First-principles data

We ran PBEsol on InGaAsSb in Pmm2 and found that its unit cell volume is 113.3 Å³, its number of atoms in the cell is 4 and its volume per atom is 28.34 Å³.
We ran r²SCAN on Na2Li3AuS3 in C2/m and found that its cell volume is 681.1 Å³, its number of formula units Z is 4 and its volume per atom is 18.92 Å³.